Calculated properties

Re3As7 (Im-3m), dilute Mo solute; r²SCAN (remark: it replaces Re); enthalpy of solution at saturation -0.72 eV; change in volume on solute incorporation 0.0 Å³ per solute atom
rock-salt tantalum carbide (Fm3̄m, cubic), dilute Zr replacing Ta (ZrTa); r²SCAN; enthalpy of solution at saturation 0.05 eV; change in volume on solute incorporation 3.2 Å³ per solute atom
Sc₄SeS₂ (R3̄m, rhombohedral), dilute Bi solute; r²SCAN (remark: it replaces Se); enthalpy of solution at saturation 0.95 eV; change in volume on solute incorporation 11.8 Å³ per solute atom
Mg₂CoIr₅B₂ (P4/mbm, tetragonal), dilute O replacing B (OB); r²SCAN; enthalpy of solution at saturation 5.88 eV; change in volume on solute incorporation 2.4 Å³ per solute atom
kotulskite (PdTe) (P63/mmc), dilute Sn solute; r²SCAN (remark: it replaces Te); enthalpy of solution at saturation -0.02 eV; change in volume on solute incorporation -2.6 Å³ per solute atom
Pd₈Te (I4/mmm, tetragonal), dilute Mn solute; r²SCAN (remark: it replaces Te); enthalpy of solution at saturation -0.11 eV; change in volume on solute incorporation -6.0 Å³ per solute atom; solute magnetic moment 4.3 μ_B
cubic silicon diphosphide, dilute B replacing P (BP); r²SCAN; enthalpy of solution at saturation 2.64 eV; change in volume on solute incorporation -6.0 Å³ per solute atom
CaMg2Au (Cmcm), dilute La solute; r²SCAN (remark: it replaces Ca); enthalpy of solution at saturation -0.01 eV; change in volume on solute incorporation 1.9 Å³ per solute atom